Computed values

PrLuSe3 (space group Cmcm) by vdW-DF-cx => volume of the conventional unit cell (Z = 4) 512.6 Å³
BAlP2 (space group P-4m2, no. 115) by LDA => unit cell volume (4 atoms) 62.40 Å³
RbYIn2I6 (space group R3, no. 146) by HSE06 => cell volume (hexagonal axes, 30 atoms) 1480 Å³
Cs2(NO3)F (space group Cm, no. 8) by r²SCAN => conventional cell volume 311.4 Å³, number of atoms in the cell 14, volume per atom 22.24 Å³
MnFeAs (space group P-62m, no. 189) by r²SCAN => volume of the unit cell (9 atoms) 127.4 Å³
In2Ga5AlAs8 (space group P3m1) by r²SCAN => unit cell volume 386.7 Å³, number of formula units Z 1
NbCu5 (space group F-43m) by LDA => cell volume (Z = 4) 289.3 Å³, volume per atom 12.05 Å³
PtP4F12 (space group I-43m, no. 217) by r²SCAN+D4 => cell volume V 531.1 Å³, number of atoms in the cell 34
ordered Zr0.5Ti0.5S2 (space group P4/nbm, no. 125) by PBE => volume of the unit cell (12 atoms) 237.8 Å³
LiAlPI (space group P6_3mc, no. 186) by MACE-MPA-0 (machine-learned potential) => cell volume 215.5 Å³, number of atoms in the cell 8
In3TaO4 (space group Imm2, no. 44) by HSE06 (remark: doubtful: it relaxed to a cell whose proportions differ from the given one's by over 8%) => unit-cell volume 325.3 Å³, number of formula units Z 2
Sc2MoO5 (space group P2_1/c, no. 14) by HSE06 => unit cell volume (64 atoms) 720.0 Å³
β-TeI by r²SCAN+D4 => volume of the conventional unit cell (Z = 8) 635.5 Å³
PbMg5Se4Te2 (space group P3m1) by r²SCAN => unit cell volume (12 atoms) 366.8 Å³
SrPdAlSi2 (space group I-4m2) by r²SCAN => volume of the unit cell (Z = 2) 186.4 Å³
SrIn2P2 (space group P6_3/mmc, no. 194) by r²SCAN => volume of the unit cell 264.1 Å³, number of formula units Z 2
K2Mg(CO3)2 (space group R-3m, no. 166) by r²SCAN+D3 => unit cell volume (hexagonal axes, 33 atoms) 388.4 Å³, volume per atom 11.77 Å³
Ca2AuGe2 (space group C2/m, no. 12) by r²SCAN => volume of the unit cell (Z = 4) 453.5 Å³
Li2PbSrH6 (space group P4/mmm, no. 123) by PBE => unit cell volume 109.9 Å³, number of atoms in the cell 10
Rb4KCe3Se8 (space group R-3m, no. 166) by r²SCAN+rVV10 => unit cell volume (hexagonal axes) 1566 Å³, number of formula units Z 3, volume per atom 32.62 Å³
Pb3Sn2S5 (space group C2/m, no. 12) by PET-MAD-S 1.6 (machine-learned potential) => unit cell volume 520.0 Å³, number of atoms in the cell 20
Al3Mn (space group Pm-3m) by r²SCAN (remark: doubtful) => unit cell volume (4 atoms) 59.51 Å³, volume per atom 14.88 Å³
Ba2LiCuAs2 (space group Amm2) by r²SCAN => cell volume 731.4 Å³, number of formula units Z 4, volume per atom 30.47 Å³
Cd3ZnTe4 (space group Cm, no. 8) by PET-OMAD-S (machine-learned potential) => cell volume V 521.9 Å³, number of formula units Z 2
Y5Au2 (space group C2/c, no. 15) by r²SCAN => unit cell volume 793.2 Å³, number of formula units Z 4
Th3P4-type Th3As4 by r²SCAN => cell volume V 705.9 Å³, number of formula units Z 4, volume per atom 25.21 Å³
TaP (space group I4_1md, no. 109) by HISS+SOC => unit cell volume 123.5 Å³, number of atoms in the cell 8
K (space group Im-3m) by PBE => volume of the conventional unit cell (2 atoms) 147.4 Å³
Zr3AlN (space group Cmcm, no. 63) by HSE06 => volume of the unit cell (20 atoms) 346.5 Å³
ZnIn2GeN4 (space group I-42m, no. 121) by r²SCAN+rVV10 => cell volume V 212.5 Å³, number of atoms in the cell 16, volume per atom 13.28 Å³
LiBiSe2 (space group Fd-3m) by r²SCAN => volume of the unit cell 1560 Å³, number of formula units Z 16, volume per atom 24.37 Å³
rock-salt TiN (space group Fm-3m) by r²SCAN => unit cell volume 76.21 Å³, number of formula units Z 4